First-principles data

orthorhombic CdGaAsS [#24] was studied in r2SCAN+rVV10, where its shear elastic modulus equals 28 GPa and its Young's modulus of elasticity equals 73 GPa.
La3SiTe2 [Immm] was studied in r2SCAN+rVV10, where its average La Bader charge equals 1.55 e, its average Si Bader charge equals -1.93 e and its average Te Bader charge equals -1.36 e.
Within r2SCAN, tetragonal zirconium oxide sulfide [#129] is found to have a ratio of bulk modulus to shear modulus of 1.92, a longitudinal sound velocity of 7.37 km/s, a shear wave velocity of 4.08 km/s, an average speed of sound of 4.55 km/s, a Debye temperature T<sub>D</sub> of 565 K and a κ<sub>min</sub> of 1.5 W m-1 K-1.
tetragonal SrRhAlSi<sub>2</sub> [#119] was studied in r2SCAN, where its real part of the dielectric function at 633 nm equals 5.3 and its dielectric loss factor ε″ at 633 nm wavelength equals 18.
Within r2SCAN, a (120)-oriented surface of orthorhombic Zn<sub>2</sub>SnGeN<sub>4</sub> [#31] (outermost layer ZnN, subsurface Sn, N and ZnN) is found to have an offset of occupied surface levels above the VB edge of 0.13 eV, a depth of empty surface states below the conduction band minimum of 0.13 eV and a scalar surface stress ½ Tr f (positive if tensile) of -0.4 N/m.
A (101)-oriented surface of tetragonal Sc<sub>4</sub>NbCo<sub>5</sub> [#123] (12.1 Å film) was studied in HISS, where its DOS within ~0.2 eV of E<sub>F</sub> equals 0.285 states/eV per atom, its electron spin polarization in an energy window around E<sub>F</sub> equals 57.63 % and its maximum atom-resolved spin moment equals 2.076 μ_B.
Within rVV10, monoclinic C<sub>2</sub>N<sub>2</sub>O<sub>6</sub>S<sub>2</sub> [#15] (at 3 GPa) is found to have a V/N of 11.5 Å3/atom.
Within r2SCAN+rVV10, monoclinic C<sub>6</sub>H<sub>10</sub>CdCl<sub>4</sub>N<sub>2</sub> [#14] is found to have an elastic constant C<sub>46</sub> of -0.2 GPa.
hexagonal Hf<sub>2</sub>Nb<sub>2</sub>Al<sub>3</sub> [#191] was studied in PBEsol, where its lowest Γ-point phonon frequency excluding acoustic modes (imaginary reported as negative) equals 82.47 1/cm, its 300 K lattice-scattering resistivity in the basal plane equals 74.33 uOhm cm, its phonon-limited resistivity along the c axis at 300 K equals 45.69 uOhm cm, its λ equals 0.719 and its average distance an electron travels between collisions at 300 K equals 2.448 nm.
Within r2SCAN+rVV10, 1L SnS contacted by Nb(100) (remark: the sheet didn't stay whole) is found to have an unrelaxed work of adhesion of 4.472 J/m2, an equilibrium interlayer distance d<sub>eq</sub> of 1.784 Å, a WF of the contact of 3.652 eV and an E<sub>vac</sub>(with sheet) − E<sub>vac</sub>(without sheet) of 0.896 eV.
Within PET-OMAD-S (machine-learned potential), LaTiP2 [R-3m] is found to have a Hill shear modulus of 56.40 GPa, an isotropic Young's modulus in the Voigt–Reuss–Hill (VRH) scheme of 141.8 GPa, an elastic stiffness constant C<sub>11</sub> of 169.2 GPa, an elastic stiffness constant C<sub>12</sub> of 58.38 GPa, an elastic stiffness constant C<sub>13</sub> of 65.13 GPa and an elastic stiffness constant C<sub>33</sub> of 162.2 GPa.
wollastonite-type calcium metagermanate was studied in r2SCAN, where its √⟨u²⟩ per Cartesian component for Ca at 298 K equals 0.085 Å, its √⟨u²⟩ per Cartesian component for Ge at 298 K equals 0.074 Å and its √⟨u²⟩ per Cartesian component for O at 298 K equals 0.105 Å.